Simulation summary

At the PET-OMat-S (machine-learned potential) level, In4Ga2NPSb4 (Pmm2) (remark: doubtful: the cell and its end members may not have kept one structure) shows an energy of mixing from In6NPSb4 and Ga6NPSb4 in the Pmm2 structure of 46.29 meV/atom.